DFT results

According to DFT-r2SCAN, Au5Zn4 in Immm has a small-sphere absorption in water over the 400–700 nm range of 21 μm²/μm³ and a small-sphere absorption in water over the 700–1350 nm range of 1.7 μm²/μm³.

According to DFT-r2SCAN, monoclinic HfYLa2P4 in No. 10 has a small-sphere absorption in water over the 400–700 nm range of 11 μm²/μm³ and a small-sphere absorption in water over the 700–1350 nm range of 7.8 μm²/μm³.

At the DFT-r2SCAN level, hexagonal SnIrLa in No. 189 shows a small-sphere absorption in water over the 400–700 nm range of 11 μm²/μm³ and a small-sphere absorption in water over the 700–1350 nm range of 5.5 μm²/μm³.

At the DFT-r2SCAN level, tetragonal Mg2LaGe2 in No. 123 shows a small-sphere absorption in water over the 400–700 nm range of 14 μm²/μm³ and a small-sphere absorption in water over the 700–1350 nm range of 6.5 μm²/μm³.

At the DFT-r2SCAN level, orthorhombic NbTi2C3 in No. 62 shows a small-sphere absorption in water over the 400–700 nm range of 8.4 μm²/μm³ and a small-sphere absorption in water over the 700–1350 nm range of 10 μm²/μm³.

According to DFT-r2SCAN, orthorhombic MgSc2N in No. 63 has a small-sphere absorption in water over the 400–700 nm range of 27 μm²/μm³ and a small-sphere absorption in water over the 700–1350 nm range of 7.4 μm²/μm³.

At the DFT-r2SCAN level, tetragonal AgRu2Zr3 in No. 123 shows a small-sphere absorption in water over the 400–700 nm range of 14 μm²/μm³ and a small-sphere absorption in water over the 700–1350 nm range of 4.6 μm²/μm³.

According to DFT-r2SCAN, cubic RhCoMgSi in No. 216 has a small-sphere absorption in water over the 400–700 nm range of 19 μm²/μm³ and a small-sphere absorption in water over the 700–1350 nm range of 5.6 μm²/μm³.

At the r2SCAN+rVV10 level, monoclinic Hg2SiF5 in No. 8 shows a small-sphere absorption in water over the 400–700 nm range of 40 μm²/μm³ and a small-sphere absorption in water over the 700–1350 nm range of 0.46 μm²/μm³.

According to r2SCAN+rVV10, monoclinic La6Sb3Se2S in No. 12 has a small-sphere absorption in water over the 400–700 nm range of 12 μm²/μm³ and a small-sphere absorption in water over the 700–1350 nm range of 15 μm²/μm³.

At the DFT-r2SCAN level, hexagonal Pt3Ti5O in No. 193 shows a small-sphere absorption in water over the 400–700 nm range of 11 μm²/μm³ and a small-sphere absorption in water over the 700–1350 nm range of 4.5 μm²/μm³.

According to DFT-r2SCAN, tetragonal InAu5Si in No. 123 has a small-sphere absorption in water over the 400–700 nm range of 20 μm²/μm³ and a small-sphere absorption in water over the 700–1350 nm range of 3.2 μm²/μm³.